First-principles data

- triclinic sodium lead copper chloride NaPbCu2Cl6 (P1): r2SCAN+U+rVV10 unit-cell volume 223.6 Å³, number of formula units Z 1
- Ni4SiGe3 (Pm): DFT-r2SCAN unit-cell volume (8 atoms) 103.6 Å³
- KLaRe2O6 (Pmn21): DFT-HSE06 unit-cell volume (20 atoms) 247.8 Å³
- monoclinic Cd2OS (Cm): DFT-PBEsol unit-cell volume (16 atoms) 316.3 Å³
- rhombohedral ordered W0.8Mo0.2 (R-3m): DFT-r2SCAN unit-cell volume (hexagonal axes, 15 atoms) 237.7 Å³
- tetragonal manganese iron platinum antimonide MnFePt2Sb2 (P-4m2): DFT-r2SCAN unit-cell volume 119.0 Å³, number of atoms in the cell 6
- trigonal hafnium zirconium aluminum nitride Hf3ZrAl4N8 (P-3m1): DFT-PBE unit-cell volume 167.3 Å³, number of atoms in the cell 16, volume per atom 10.46 Å³
- Pb3HfTi2O9 (Pm): DFT-r2SCAN unit-cell volume 198.2 Å³, number of atoms in the cell 15, volume per atom 13.21 Å³
- VS (I41md): DFT-PBEsol unit-cell volume 102.9 Å³, number of atoms in the cell 8
- orthorhombic cobalt nickel silicide Co2Ni3Si10 (Immm): DFT-r2SCAN unit-cell volume 379.7 Å³, number of atoms in the cell 30
- rhombohedral cadmium sulfide (R3m): DFT-PBEsol unit-cell volume (hexagonal axes, Z = 9) 444.6 Å³
- antifluorite rubidium oxide: DFT-PBE unit-cell volume 324.5 Å³, number of formula units Z 4
- monoclinic mercury uranium oxide Hg2UO4 (P2/m): r2SCAN+rVV10 unit-cell volume (7 atoms) 118.9 Å³
- monoclinic Na2MnC2O6 (P2_1/c): PBE+U unit-cell volume (22 atoms) 286.9 Å³
- β-zirconium monosilicide: optB88-vdW unit-cell volume 142.3 Å³, number of formula units Z 4
- rhombohedral Y-Hf-Ir compound Y2Hf2Ir3 (R-3m): DFT-r2SCAN unit-cell volume (hexagonal axes) 439.4 Å³, number of formula units Z 3